kagome Fe3Sn2 (space group R-3m), dilute La solute by r2SCAN (remark: it replaces Sn) => ΔH_sol at saturation 2.02 eV, volume difference relative to the pure host 8.1 Å³ per solute atom, μ_solute -0.2 Bohr magnetons